r2SCAN+SOC run on AgNbO3 (Cmcm), electrons finished: highest power factor normalised by the relaxation time at 300 K = 22 ×10¹⁰ W/(m K² s), highest power factor normalised by the relaxation time at 600 K = 60 ×10¹⁰ W/(m K² s), highest power factor normalised by the relaxation time at 900 K = 96 ×10¹⁰ W/(m K² s)
r²SCAN run on tetragonal Al2Pt2NiMnTi2 (P-4m2, tetragonal) finished: Ni–Al nearest-neighbor distance = 2.61 Å, Pt–Al nearest-neighbor distance = 2.61 Å, Ti–Mn nearest-neighbor distance = 2.61 Å, Ti–Pt nearest-neighbor distance = 2.61 Å
r2SCAN+D3(BJ) run on rhombohedral AlAgAu2 (R-3m, rhombohedral) finished: formation enthalpy = -0.18 eV atom⁻¹
r2SCAN+rVV10 run on POBr2F (P21/c), (001) surface (remark: perhaps lowered by a distortion) finished: surface energy = 0.13 J/m²
r2SCAN+rVV10 run on rhombohedral LaSrAsTe (R3m, rhombohedral) finished: band center ε_4p − E_VBM of occupied As states = -0.91 eV, Te 5s orbital occupancy per atom = 1.7, band center ε_5s − E_VBM of occupied Te states = -10.31 eV, Te 5p orbital occupancy per atom = 5.0, band center ε_5p − E_VBM of occupied Te states = -1.96 eV
r²SCAN run on orthorhombic ZnAuSrBa (Amm2, orthorhombic) finished: DOS at EF with SOC = 0.65 per eV per atom
r²SCAN run on matlockite (lead fluorochloride) (P4/nmm, tetragonal) finished: F_vib including zero-point energy at 50 K = 25 meV/atom, F_vib including zero-point energy at 100 K = 19 meV/atom, F_vib including zero-point energy at 200 K = -6 meV/atom, F_vib including zero-point energy at 298 K = -42 meV/atom, F_vib including zero-point energy at 600 K = -197 meV/atom, F_vib including zero-point energy at 1000 K = -461 meV/atom
HSE06+SOC run on orthorhombic SrGeSe2 (Pmc21, orthorhombic), holes in the valence band finished: thermopower S with 1e+18 carriers/cm³ at 300 K = 455 μV/K, thermopower S with 1e+19 carriers/cm³ at 300 K = 268 μV/K, thermopower S with 1e+20 carriers/cm³ at 300 K = 125 μV/K, thermopower S with 1e+21 carriers/cm³ at 300 K = 53 μV/K
r2SCAN+rVV10 run on orthorhombic BaGeSe2 (Pmc21, orthorhombic) finished: CBM effective mass = 0.45 m0
HSE run on open-framework silicon (Si24), shear strain of +3.38% between the [010] and [001] directions finished: lowest Γ-point phonon frequency excluding acoustic modes (imaginary reported as negative) = 61.23 cm^-1
r²SCAN run on orthorhombic Ag3Ca7N2 (Cmmm, orthorhombic) finished: compression modulus = 46 GPa
r²SCAN run on cubic Ca2Nb2O7 (calcium pyroniobate) (Fd-3m, cubic) finished: D_calc = 4.42 g/cc, formation energy ΔEcp relative to the most competing phases = 40 meV/atom, E_coh per atom = 6.52 eV atom⁻¹ [experimental value: Ca2Nb2O7 (phase not stated): density 4.496 g/cm³ (from XRD lattice parameters)]
r2SCAN+U run on K5NpF9 (Cmc21) finished: calculated smallest valence-to-conduction band separation at the same k-point = 2.62 eV, calculated fundamental gap including spin–orbit effects = 2.39 eV
r²SCAN run on monoclinic Ga9Ir2 (P21/c, monoclinic) finished: Ir 5d orbital occupancy per atom = 8.0, occupied Ir 5d band center relative to the Fermi level = -3.62 eV, Ga 4s orbital occupancy per atom = 1.1, occupied Ga 4s band center relative to the Fermi level = -6.47 eV, Ga 4p orbital occupancy per atom = 2.0, occupied Ga 4p band center relative to the Fermi level = -4.35 eV
r2SCAN+rVV10 run on Hf2TaSe6 (P-31m) finished: D_calc = 7.79 g/cc, formation energy ΔEcp relative to the most competing phases = 44 meV/atom, E_coh per atom = 5.51 eV atom⁻¹, electronic DOS g(EF) = 0.38 per eV per atom
r2SCAN+rVV10 run on monoclinic La4GeP2S (P2/m, monoclinic) finished: average interband contribution to Im(ε) in the 800–2500 nm range = 14